Computed values

NbSe₅ (Cmcm, #63) was studied in r2SCAN+rVV10, where its unscreened plasma energy of the conduction electrons equals 3.36 eV, its smallest eigenvalue of the unscreened plasma frequency tensor equals 0.80 eV, its energy of the lowest-lying plasmon equals 7.59 eV, its αs (opaque sample) equals 57 % and its width of the photon-energy range with hyperbolic dispersion equals 0.06 eV.
Within DFT-r2SCAN, Heusler Ni₂ZrAl is found to have an unscreened plasma energy of the conduction electrons of 4.53 eV, an energy of the lowest-lying plasmon of 15.81 eV, an αs (opaque sample) of 47 %, a VLT (10 nm film) of 28 % and a mean interband ε″ (800–2500 nm) of 26.
Within DFT-r2SCAN, ordered Mg₀.₃₇₅Zn₀.₆₂₅ (Cmmm, #65) is found to have an unscreened plasma energy of the conduction electrons of 8.41 eV, a smallest eigenvalue of the unscreened plasma frequency tensor of 8.12 eV, an energy of the lowest-lying plasmon of 11.95 eV, a localised surface plasmon Q factor (−ε1/ε2) for 633 nm light of 1.8, an αs (opaque sample) of 12 % and a VLT (10 nm film) of 15 %.
La2Pd5Pt (Pbam) was studied in DFT-r2SCAN, where its unscreened plasma energy of the conduction electrons equals 4.35 eV, its smallest eigenvalue of the unscreened plasma frequency tensor equals 4.17 eV, its energy of the lowest-lying plasmon equals 1.05 eV, its above-plasmon transparency window width equals 0.47 eV, its αs (opaque sample) equals 53 % and its VLT (10 nm film) equals 18 %.
Ca₂Pd₃Sn₄ (Cmce, #64) was studied in DFT-r2SCAN, where its unscreened plasma energy of the conduction electrons equals 3.65 eV, its smallest eigenvalue of the unscreened plasma frequency tensor equals 3.14 eV, its energy of the lowest-lying plasmon equals 12.72 eV, its localised surface plasmon Q factor (−ε1/ε2) for 633 nm light equals 0.61, its αs (opaque sample) equals 35 % and its VLT (10 nm film) equals 32 %.
NiIn₃Sn (C2/m, #12) was studied in DFT-r2SCAN, where its unscreened plasma energy of the conduction electrons equals 5.71 eV, its smallest eigenvalue of the unscreened plasma frequency tensor equals 5.51 eV, its energy of the lowest-lying plasmon equals 12.12 eV, its localised surface plasmon Q factor (−ε1/ε2) for 633 nm light equals 0.69, its αs (opaque sample) equals 25 % and its VLT (10 nm film) equals 15 %.
Within DFT-r2SCAN, ScHf₂ZrAs₄ (P2/m, #10) is found to have an unscreened plasma energy of the conduction electrons of 5.12 eV, a smallest eigenvalue of the unscreened plasma frequency tensor of 4.89 eV, an energy of the lowest-lying plasmon of 18.90 eV, an αs (opaque sample) of 48 %, a VLT (10 nm film) of 42 % and a width of the photon-energy range with hyperbolic dispersion of 0.00 eV.
Ti₂VNi₉ (P4/mmm, #123) was studied in DFT-r2SCAN, where its unscreened plasma energy of the conduction electrons equals 2.55 eV, its smallest eigenvalue of the unscreened plasma frequency tensor equals 2.21 eV, its energy of the lowest-lying plasmon equals 11.07 eV, its αs (opaque sample) equals 36 %, its VLT (10 nm film) equals 8 % and its width of the photon-energy range with hyperbolic dispersion equals 0.00 eV.
Within DFT-r2SCAN, Y₂Ru₂In (P4/mbm, #127) is found to have an unscreened plasma energy of the conduction electrons of 3.02 eV, a smallest eigenvalue of the unscreened plasma frequency tensor of 2.63 eV, an energy of the lowest-lying plasmon of 13.44 eV, an αs (opaque sample) of 42 %, a VLT (10 nm film) of 18 % and a width of the photon-energy range with hyperbolic dispersion of 0.00 eV.
ScCo₄Ru (F-43m, #216) was studied in DFT-r2SCAN, where its unscreened plasma energy of the conduction electrons equals 3.50 eV, its energy of the lowest-lying plasmon equals 9.56 eV, its localised surface plasmon Q factor (−ε1/ε2) for 633 nm light equals 0.10, its αs (opaque sample) equals 37 %, its VLT (10 nm film) equals 17 % and its mean interband ε″ (800–2500 nm) equals 54.
Hf₄C₃S (R-3m, #166) was studied in DFT-r2SCAN, where its unscreened plasma energy of the conduction electrons equals 3.41 eV, its smallest eigenvalue of the unscreened plasma frequency tensor equals 1.87 eV, its energy of the lowest-lying plasmon equals 21.36 eV, its localised surface plasmon Q factor (−ε1/ε2) for 633 nm light equals 0.08, its αs (opaque sample) equals 51 % and its VLT (10 nm film) equals 51 %.
Sr₂IrZn₃Ga₄ (P-4m2, #115) was studied in DFT-r2SCAN, where its unscreened plasma energy of the conduction electrons equals 4.96 eV, its smallest eigenvalue of the unscreened plasma frequency tensor equals 3.07 eV, its energy of the lowest-lying plasmon equals 12.82 eV, its localised surface plasmon Q factor (−ε1/ε2) for 633 nm light equals 1.0, its αs (opaque sample) equals 34 % and its VLT (10 nm film) equals 35 %.